At the r2SCAN + spin-orbit coupling level, Sc5Co2Te [I4/mcm] shows a spin magnetisation of 0.07 T.